Simulation summary

According to SCAN+rVV10, NbWV2S5Te3 (space group Pm) has an electronic DOS in a window of about ±0.4 eV centered on the Fermi energy of 0.344 states/eV per atom, a spin polarization near the Fermi level of -45.49 % and a maximum local spin moment of 1.293 μB.
At the optB88-vdW level, Co at the Ni position (site 1 of 2) in tetragonal RhNi3Al4 (space group P4/mmm) (1 in 12) shows an electronic DOS in a window of about ±0.4 eV centered on the Fermi energy of 0.475 states/eV per atom.
At the MS-PBEl level, trigonal Y3As2Bi (space group P-3m1) (P3m1 order with 33% unlike pairs) (remark: doubtful: a label or description may not fit the structure that was computed) shows an electronic DOS in a window of about ±0.4 eV centered on the Fermi energy of 0.178 states/eV per atom.
At the SG4 level, Li at the Al position in tetragonal Pt3Al (space group P4/mbm) (1 in 8) shows an electronic DOS in a window of about ±0.4 eV centered on the Fermi energy of 0.592 states/eV per atom.
According to DFT-LDA, a neutral Ni monovacancy in cubic TiPdNiAl (space group F-43m) (32-atom cell) has an electronic DOS in a window of about ±0.4 eV centered on the Fermi energy of 0.794 states/eV per atom.
At the DFT (PBEsol) level, monoclinic Pt5Ni3Si8 (space group Pm) shows an electronic DOS in a window of about ±0.4 eV centered on the Fermi energy of 0.264 states/eV per atom.
According to r2SCAN+SOC, Sn substituting for Al (next to 4 Al and 8 Pt) in Pt4CuAl3 (space group C2/m) (1 in 12) has an electronic DOS in a window of about ±0.4 eV centered on the Fermi energy of 0.263 states/eV per atom.
According to AM05, tetragonal Mg8Ir2MnCu (space group P422) (remark: not the ground state) has an electronic DOS in a window of about ±0.4 eV centered on the Fermi energy of 0.556 states/eV per atom, a spin polarization near the Fermi level of -38.33 % and a maximum local spin moment of 3.618 μB.
According to DFT (r2SCAN), a neutral Pt monovacancy (site 2 of 3) in tetragonal La2Pt4InSi3 (space group P-4m2) (30-atom cell) has an electronic DOS in a window of about ±0.4 eV centered on the Fermi energy of 0.465 states/eV per atom.
At the DFT (PBEsol) level, W substituting for Mo in ZrNbMo (space group Imma) (8.33% W) shows an electronic DOS in a window of about ±0.4 eV centered on the Fermi energy of 1.039 states/eV per atom.
According to hybrid DFT (HSE06), Zn substituting for In (next to 12 Cu, 3 Hf and 1 In) in HfCu8In3 (space group Cm) (1 in 9) has an electronic DOS in a window of about ±0.4 eV centered on the Fermi energy of 0.178 states/eV per atom.
According to OFR2, TiAlN2 (space group I-42d) has an electronic DOS in a window of about ±0.4 eV centered on the Fermi energy of 0.519 states/eV per atom.